{"formula": "Fe5Si2B", "sg": "I4/mcm", "xc": "r2SCAN meta-GGA", "chroma C*": 4, "lightness L*": 78, "redness a*": 0.00, "yellowness b*": 4, "least plasma energy over polarisations [eV]": 1.26, "ratio of the second-greatest to the greatest of the three principal plasma energies": 0.95}